rhombohedral magnesium selenide (space group #160) | r²SCAN + spin-orbit coupling | VB spin splitting: 0.00 meV | magnitude of the conduction-band spin splitting: 0.00 meV
tetragonal ordered Ga0.5Al0.5N (space group #122) | r²SCAN + spin-orbit coupling | VB spin splitting: 0.00 meV | magnitude of the conduction-band spin splitting: 0.00 meV
rhombohedral ordered MgBr0.5Cl1.5 (space group #166) | r²SCAN + spin-orbit coupling | VB spin splitting: 0.00 meV | VB spin-splitting coefficient α: 0.00 eV Å | magnitude of the conduction-band spin splitting: 0.00 meV | spin-splitting parameter α of the conduction band: 0.00 eV Å
tetragonal K3Mg2H7 (space group #139) | r²SCAN + spin-orbit coupling | VB spin splitting: 0.00 meV | VB spin-splitting coefficient α: 0.00 eV Å | magnitude of the conduction-band spin splitting: 0.00 meV | spin-splitting parameter α of the conduction band: 0.00 eV Å
triclinic C17H14CuN5S (space group #2) | r²SCAN + spin-orbit coupling | VB spin splitting: 0.00 meV | VB spin-splitting coefficient α: 0.00 eV Å | magnitude of the conduction-band spin splitting: 0.00 meV | spin-splitting parameter α of the conduction band: 0.00 eV Å
monoclinic NaGeCl3 (space group #14) | r²SCAN + spin-orbit coupling | VB spin splitting: 0.00 meV | VB spin-splitting coefficient α: 0.00 eV Å | magnitude of the conduction-band spin splitting: 0.00 meV | spin-splitting parameter α of the conduction band: 0.00 eV Å
trigonal SrCa2N2 (space group #164) | r²SCAN + spin-orbit coupling | VB spin splitting: 0.00 meV | VB spin-splitting coefficient α: 0.00 eV Å | magnitude of the conduction-band spin splitting: 0.00 meV | spin-splitting parameter α of the conduction band: 0.00 eV Å
monoclinic K4As2Se5 (space group #14) | r²SCAN + spin-orbit coupling | VB spin splitting: 0.00 meV | VB spin-splitting coefficient α: 0.00 eV Å | magnitude of the conduction-band spin splitting: 0.00 meV | spin-splitting parameter α of the conduction band: 0.00 eV Å
monoclinic Sr2LaPaN4 (space group #10) | r²SCAN + spin-orbit coupling | VB spin splitting: 0.00 meV | VB spin-splitting coefficient α: 0.00 eV Å | magnitude of the conduction-band spin splitting: 0.00 meV | spin-splitting parameter α of the conduction band: 0.00 eV Å
monoclinic BaMgSiS4 (space group #11) | r²SCAN + spin-orbit coupling | VB spin splitting: 0.00 meV | VB spin-splitting coefficient α: 0.00 eV Å | magnitude of the conduction-band spin splitting: 0.00 meV | spin-splitting parameter α of the conduction band: 0.00 eV Å
CaTe3O8 (space group C2/c) | r²SCAN + spin-orbit coupling | VB spin splitting: 0.00 meV | VB spin-splitting coefficient α: 0.00 eV Å | magnitude of the conduction-band spin splitting: 0.00 meV | spin-splitting parameter α of the conduction band: 0.00 eV Å
tetragonal In2TeSe2 (space group #109) | r²SCAN + spin-orbit coupling | VB spin splitting: 0.00 meV | magnitude of the conduction-band spin splitting: 5 meV | spin-splitting parameter α of the conduction band: 0.32 eV Å
triclinic C26H10N4S4 (space group #2) | r²SCAN + spin-orbit coupling | VB spin splitting: 0.00 meV | VB spin-splitting coefficient α: 0.00 eV Å | magnitude of the conduction-band spin splitting: 0.00 meV | spin-splitting parameter α of the conduction band: 0.00 eV Å
monoclinic C10H16ClNO4 (space group #11) | r²SCAN + spin-orbit coupling | VB spin splitting: 0.00 meV | VB spin-splitting coefficient α: 0.00 eV Å | magnitude of the conduction-band spin splitting: 0.00 meV | spin-splitting parameter α of the conduction band: 0.00 eV Å
ZnGa2Cl6 (space group C2/c) | r²SCAN + spin-orbit coupling | VB spin splitting: 0.00 meV | VB spin-splitting coefficient α: 0.00 eV Å | magnitude of the conduction-band spin splitting: 0.00 meV | spin-splitting parameter α of the conduction band: 0.00 eV Å
monoclinic Tl2SnCl2F4 (space group #12) | r²SCAN + spin-orbit coupling | VB spin splitting: 0.00 meV | VB spin-splitting coefficient α: 0.00 eV Å | magnitude of the conduction-band spin splitting: 0.00 meV | spin-splitting parameter α of the conduction band: 0.00 eV Å
tetragonal CaSnTe2 (space group #123) | r²SCAN + spin-orbit coupling | VB spin splitting: 0.00 meV | VB spin-splitting coefficient α: 0.00 eV Å | magnitude of the conduction-band spin splitting: 0.00 meV | spin-splitting parameter α of the conduction band: 0.00 eV Å
rhombohedral Cs2PbTa6Cl18 (space group #148) | r²SCAN + spin-orbit coupling | VB spin splitting: 0.00 meV | VB spin-splitting coefficient α: 0.00 eV Å | magnitude of the conduction-band spin splitting: 0.00 meV | spin-splitting parameter α of the conduction band: 0.00 eV Å
rhombohedral CsAcS2 (space group #166) | r²SCAN + spin-orbit coupling | VB spin splitting: 0.00 meV | VB spin-splitting coefficient α: 0.00 eV Å | magnitude of the conduction-band spin splitting: 0.00 meV | spin-splitting parameter α of the conduction band: 0.00 eV Å
trigonal RbLiZrBr6 (space group #163) | r²SCAN + spin-orbit coupling | VB spin splitting: 0.00 meV | VB spin-splitting coefficient α: 0.00 eV Å | magnitude of the conduction-band spin splitting: 0.00 meV | spin-splitting parameter α of the conduction band: 0.00 eV Å
hexagonal AuAlS2 (space group #194) | r²SCAN + spin-orbit coupling | VB spin splitting: 0.00 meV | VB spin-splitting coefficient α: 0.00 eV Å | magnitude of the conduction-band spin splitting: 0.00 meV | spin-splitting parameter α of the conduction band: 0.00 eV Å
SrCaPbCl6 (space group P42nm) | r²SCAN + spin-orbit coupling | VB spin splitting: 0.00 meV | magnitude of the conduction-band spin splitting: 0.00 meV | spin-splitting parameter α of the conduction band: 0.08 eV Å
orthorhombic BaLaCuS3 (space group #62) | r²SCAN + spin-orbit coupling | VB spin splitting: 0.00 meV | VB spin-splitting coefficient α: 0.00 eV Å | magnitude of the conduction-band spin splitting: 0.00 meV | spin-splitting parameter α of the conduction band: 0.00 eV Å
monoclinic Rb2KTlI4 (space group #10) | r²SCAN + spin-orbit coupling | VB spin splitting: 0.00 meV | VB spin-splitting coefficient α: 0.00 eV Å | magnitude of the conduction-band spin splitting: 0.00 meV | spin-splitting parameter α of the conduction band: 0.00 eV Å
triclinic Rb2In2(Te4O10)(TeO3)2 (space group #2) | r²SCAN + spin-orbit coupling | VB spin splitting: 0.00 meV | VB spin-splitting coefficient α: 0.00 eV Å | magnitude of the conduction-band spin splitting: 0.00 meV | spin-splitting parameter α of the conduction band: 0.00 eV Å
IrTe6Br3 (space group R-3c) | r²SCAN + spin-orbit coupling | VB spin splitting: 0.00 meV | VB spin-splitting coefficient α: 0.00 eV Å | magnitude of the conduction-band spin splitting: 0.00 meV | spin-splitting parameter α of the conduction band: 0.00 eV Å
monoclinic gallium(III) selenide (space group #12) | r²SCAN + spin-orbit coupling | VB spin splitting: 0.00 meV | VB spin-splitting coefficient α: 0.00 eV Å | magnitude of the conduction-band spin splitting: 0.00 meV | spin-splitting parameter α of the conduction band: 0.00 eV Å
monoclinic CsYCd2Br8 (space group #12) | r²SCAN + spin-orbit coupling | VB spin splitting: 0.00 meV | VB spin-splitting coefficient α: 0.00 eV Å | magnitude of the conduction-band spin splitting: 0.00 meV | spin-splitting parameter α of the conduction band: 0.00 eV Å
trigonal NaCoZnH6 (space group #149) | r²SCAN + spin-orbit coupling | VB spin splitting: 0.00 meV | VB spin-splitting coefficient α: 0.08 eV Å | magnitude of the conduction-band spin splitting: 26 meV
monoclinic CsBi(CO3)2 (space group #15) | r²SCAN + spin-orbit coupling | VB spin splitting: 0.00 meV | VB spin-splitting coefficient α: 0.00 eV Å | magnitude of the conduction-band spin splitting: 0.00 meV | spin-splitting parameter α of the conduction band: 0.00 eV Å
monoclinic Pb2Cd3(SeO3)4I2 (space group #13) | r²SCAN + spin-orbit coupling | VB spin splitting: 0.00 meV | VB spin-splitting coefficient α: 0.00 eV Å | magnitude of the conduction-band spin splitting: 0.00 meV | spin-splitting parameter α of the conduction band: 0.00 eV Å
hexagonal ordered K2.5Li0.5As (space group #194) | r²SCAN + spin-orbit coupling | VB spin splitting: 0.00 meV | VB spin-splitting coefficient α: 0.00 eV Å | magnitude of the conduction-band spin splitting: 0.00 meV | spin-splitting parameter α of the conduction band: 0.00 eV Å